When tetragonal Sc-Rh-Cu compound ScRhCu<sub>2</sub> (I4/mmm) is calculated with DFT-PBEsol, the volume of the unit cell (8 atoms) is 109.7 Å³. When Hf3TiP4 (P3m1) is calculated with DFT-r2SCAN, the volume of the unit cell is 138.5 Å³ and the number of formula units Z is 1. We ran rev-vdW-DF2 on monoclinic PtPdS<sub>4</sub> (platinum palladium sulfide) (P2/m) and found that its unit cell volume is 105.4 Å³ and its number of atoms in the cell is 6. When tetragonal CsCa<sub>2</sub>H<sub>5</sub> (cesium calcium hydride) (I4/mcm) is calculated with DFT-r2SCAN, the unit-cell volume is 579.8 Å³ and the number of formula units Z is 4. We ran DFT-r2SCAN on Pd4SnSb12 (Im-3) and found that its conventional cell volume (34 atoms) is 867.0 Å³. We ran DFT-r2SCAN on ZnCd5S2Te4 (P3m1) and found that its unit cell volume is 368.3 Å³ and its number of formula units Z is 1. We ran optB88-vdW on tetragonal LuInGa<sub>2</sub>N<sub>4</sub> (lutetium indium gallium nitride) (I-4) and found that its cell volume is 225.0 Å³ and its number of atoms in the cell is 16. When orthorhombic Sc-Ni-In compound Sc<sub>12</sub>Ni<sub>5</sub>In (Immm) is calculated with DFT-r2SCAN, the unit-cell volume is 708.8 Å³ and the number of formula units Z is 2. We ran PET-OMat-S (machine-learned potential) on alpha-NaOH (Cmcm) and found that its cell volume is 135.3 Å³ and its number of atoms in the cell is 12. When tetragonal Hg<sub>5</sub>Se<sub>2</sub>Te<sub>3</sub> (I-4m2) is calculated with AM05+U, the unit cell volume (20 atoms) is 654.6 Å³ and the volume per atom is 32.73 Å³. We ran SevenNet-l3i5 (machine-learned potential) on monoclinic Rb<sub>6</sub>ClBr<sub>5</sub> (C2/m) and found that its unit cell volume is 871.2 Å³, its number of atoms in the cell is 24 and its volume per atom is 36.30 Å³. When orthorhombic TaVO<sub>4</sub> (tantalum vanadium oxide) (Pmn2<sub>1</sub>) is calculated with SevenNet-0 (machine-learned potential), the volume of the conventional unit cell (Z = 2) is 140.4 Å³. We ran DFT-r2SCAN on Mn2GaSe4 (Fd-3m) and found that its unit cell volume (56 atoms) is 1245 Å³. We ran DFT-PBE on tetragonal Ta-Fe-Ni-Al compound TaFe<sub>4</sub>Ni<sub>5</sub>Al<sub>2</sub> (P4/mmm) and found that its unit cell volume (Z = 1) is 142.9 Å³ and its volume per atom is 11.91 Å³. We ran r²SCAN+rVV10 on rhombohedral Ca<sub>2</sub>MgCdS<sub>4</sub> (calcium magnesium cadmium sulfide) (R-3m) and found that its unit cell volume (hexagonal axes, 24 atoms) is 498.0 Å³. We ran r²SCANh on tetragonal Cu<sub>2</sub>GaAlSe<sub>4</sub> (copper gallium aluminum selenide) (I-4) and found that its unit cell volume (16 atoms) is 346.9 Å³.